Formula  Space group  Functional  DOS at the Fermi level [per eV per atom]
Ba2Pt4AgSb3  P-4m2  DFT-r2SCAN  0.41
Fe$_{2}$AsSe$_{3}$  No. 6  DFT-r2SCAN  0.064
La$_{3}$Ni$_{3}$Sb$_{4}$  No. 220  DFT-r2SCAN  0.95
Mg$_{2}$Ru$_{5}$B$_{4}$  No. 55  DFT-r2SCAN  0.41
Hf$_{3}$Cu$_{2}$Au  No. 99  DFT-r2SCAN  0.66
Sr$_{2}$MnRh$_{2}$  No. 71  DFT-r2SCAN  0.43
SrLaY$_{2}$Se$_{4}$  No. 10  r2SCAN+rVV10  0.44
MnGa5  I4/mcm  DFT-r2SCAN  0.45